First-principles data

Q: What does r2SCAN give for Ge2 La1 Mg1 Pt2 (space group P-3m1)?
A: The partial DOS of La 5d states at E_F per eV and La atom is 0.69, the partial DOS of La 4f states at E_F per eV and La atom is 0.098, the partial DOS of Pt 5d states at E_F per eV and Pt atom is 0.28, the partial DOS of Ge 4s states at E_F per eV and Ge atom is 0.029 and the partial DOS of Ge 4p states at E_F per eV and Ge atom is 0.52.